First-principles data

Compound  Symmetry  Method  Result
BaPt₂Sn₂  No. 11  r²SCAN  C55 36.4 GPa; C66 20.6 GPa; C15 5.6 GPa
Heusler HoPd₂Sn  -  r²SCAN  C11 154 GPa; C12 107 GPa; C44 28.9 GPa